{"compound": "orthorhombic Mg1 O1 Zr3", "space_group": "Cmcm", "method": "phonons alone in r2SCAN, at 300 K", "electron MFP at room temperature (r²SCAN, incl. SOC correction if any) [nm]": 3.9, "phonon-limited electrical resistivity at room temperature [micro-ohm cm]": 53.20}
{"compound": "ZrCd", "space_group": "P4/nmm", "method": "phonons alone in r2SCAN, at 300 K", "electron MFP at room temperature (r²SCAN, incl. SOC correction if any) [nm]": 6.9, "phonon-limited electrical resistivity at room temperature (r2SCAN, including any spin-orbit correction) [micro-ohm cm]": 28.49}